Calculated properties

compound & space group & system & functional & result \\
\hline
4H-SiC & P63mc & Sc on Si's site next to Ti on Si's site & HSE06 hybrid DFT & (0/-1) defect level above the top of the valence band 0.43 eV; (0/-1) defect level below the bottom of the conduction band 2.71 eV \\
monoclinic Ag2CdSiTe3Se & Cm & - & r²SCAN+rVV10 & bulk modulus B_0 47 GPa \\
tetragonal TlAuGeTe3 & I422 & - & HSE06 hybrid DFT & computed VBM–CBM gap 0.98 eV \\
monoclinic CsCoScCl6 & C2 & - & HSE06 hybrid DFT & computed VBM–CBM gap 4.48 eV \\